P-4m2 HgCdTe2 (100) [zincblende (110)]/Pnma Mg2SiO4 (010) junction / r2SCAN+rVV10 / work of separation 0.77 J/m² / shortest distance across 2.13 Å / interface dipole -0.02 eV